Simulation summary

1. NV⁻ center in 3C-SiC with two Ge cap atoms and C at the back site under (−2, −2, +0.5)% strain: ΔSCF r²SCAN zero-phonon line 1.077 eV
2. carbon-doped hBN (C replacing B at (0,0), (1,0), (1,1) and N at (0,0), (1,0), (2,1)) subjected to (0, +1.4)% strain: PBE zero-phonon line 1.998 eV, Huang-Rhys factor S 2.06, difference dipole moment 13.3 D, triplet energy E_T 1.61 eV